Simulation summary

| Formula | Space group | Functional | Remark | Result |
|---|---|---|---|---|
| In6MoO12 | R-3 | HSE | - | ε∞ 4.78; refractive index n 2.19; birefringence 0.071; reflectivity below the band gap 0.139; electronic dipole polarizability 31.1 Å³ per formula unit |
| SrAg2GeS4 | I222 | HSE | - | ε∞ 5.67; refractive index n 2.38; birefringence 0.214; reflectivity below the band gap 0.167; electronic dipole polarizability 26.3 Å³ per formula unit |
| MgHgS2 | R3m | r²SCAN | - | ε∞ 5.82; lattice contribution to the permittivity ε_latt 5.94; refractive index n 2.41; birefringence 0.108; reflectivity below the band gap 0.171; electronic dipole polarizability 14.3 Å³ per formula unit |
| BiSbS3 | Pnma | r²SCAN and r²SCAN+rVV10 | - | ε∞ 11.6; lattice contribution to the permittivity ε_latt 66.0; refractive index n 3.40; birefringence 0.666; reflectivity below the band gap 0.298; electronic dipole polarizability 23.1 Å³ per formula unit |
| Na5Fe3F14 | P2_1/c | r²SCAN+U and HSE06 | has imaginary modes | ε∞ 2.12; refractive index n 1.45; birefringence 0.010; reflectivity below the band gap 0.034; electronic dipole polarizability 18.0 Å³ per formula unit; highest polar LO phonon frequency 629 1/cm |
| Ba2Ta2O7 | Imma | r²SCAN | has imaginary modes | ε∞ 4.54; refractive index n 2.13; birefringence 0.023; reflectivity below the band gap 0.131; electronic dipole polarizability 21.1 Å³ per formula unit; highest polar LO phonon frequency 716 1/cm |
| NaGaSiO4 | P63 | r²SCAN | - | ε∞ 2.57; lattice contribution to the permittivity ε_latt 4.03; refractive index n 1.60; birefringence 0.019; reflectivity below the band gap 0.054; electronic dipole polarizability 7.42 Å³ per formula unit |
| SrCaMnS3 | Cmcm | HSE | - | ε∞ 4.61; refractive index n 2.15; birefringence 0.098; reflectivity below the band gap 0.133; electronic dipole polarizability 18.6 Å³ per formula unit |